crystal & symmetry & case & functional & result \\
\hline
SrCa2Se3 & P-3m1 & N on Se's site, site 2d at 1/3 2/3 0.82, in the growth that favours it most & r²SCAN+rVV10 with HSE06 band edges & defect formation energy with E$_F$ halfway between the VBM and CBM 1.73 eV \\
Ni$_3$Pt$_5$Fe$_2$ & P4/mmm & - & EAM (force field) & mean atomic volume 13 A^3/atom \\
C$_6$H$_{11}$N$_3$O$_3$ & P2$_1$ & - & r²SCAN+rVV10 & linear pressure coefficient of E$_g$ -77.1 meV/GPa; calculated bandgap volume deformation potential α$_V$ 1.19 eV; calculated slope of the minimum direct gap vs. ln(V/V$_0$) 1.21 eV; hydrostatic bulk modulus 15.4 GPa \\
ZnBeTe2 & P-4m2 & holes & r²SCAN + SOC & (S²σ/τ)_max at T = 300 K 5.3 ×10¹⁰ W/(m K² s); (S²σ/τ)_max at T = 600 K 17 ×10¹⁰ W/(m K² s); (S²σ/τ)_max at T = 900 K 33 ×10¹⁰ W/(m K² s) \\